DFT results

Q: What does HSE12s give for Ti$_4$SiSn (C2/m)?
A: The cell volume is 198.7 Å³, the number of formula units Z is 2 and the volume per atom is 16.56 Å³.

Task: estimate the BEEF-vdW result for In$_2$GaP$_2$As (I-4m2).
Answer: cell volume (Z = 2) 309.3 Å³

Task: estimate the r²SCAN result for Nb$_2$S$_5$ (C2/m).
Answer: cell volume 2794 Å³ and number of atoms in the cell 112

Task: estimate the r2SCAN+rVV10 result for CaCN$_2$ (calcium carbodiimide) (R-3m).
Answer: cell volume (hexagonal axes) 171.7 Å³ and number of atoms in the cell 12

Q: What does PET-OMAD-S (machine-learned potential) give for BaMgAg2V2O8 (P-3)?
A: The cell volume is 186.8 Å³ and the number of atoms in the cell is 14.

Task: estimate the vdW-DF3-opt1 result for Cu$_3$Sn (I4/mmm).
Answer: cell volume (Z = 2) 111.6 Å³ and volume per atom 13.95 Å³

Task: estimate the r2SCAN+rVV10 result for SrSn$_2$S$_3$ (P2$_1$/c).
Answer: cell volume 620.9 Å³ and number of atoms in the cell 24

Task: estimate the r²SCAN result for HfZrTi (P6$_3$/mmc).
Answer: cell volume 125.1 Å³ and number of formula units Z 2

Task: estimate the GGA-PBE result for CuPt-ordered Ga$_{0.5}$Al$_{0.5}$As (R3m).
Answer: cell volume (hexagonal axes) 283.8 Å³, number of atoms in the cell 12 and volume per atom 23.65 Å³

Q: What does r²SCAN give for Sc$_3$CSbN (P-3m1)?
A: The cell volume is 189.2 Å³ and the number of formula units Z is 2.

Q: What does r²SCAN give for Ti6BeTe2 (P-62m)?
A: The cell volume is 155.3 Å³, the number of formula units Z is 1 and the volume per atom is 17.26 Å³.

Q: What does MACE-MPA-0 (machine-learned potential) give for Ba$_3$Au$_2$Cd$_2$As$_4$ (P-3m1)?
A: The cell volume (Z = 1) is 310.3 Å³.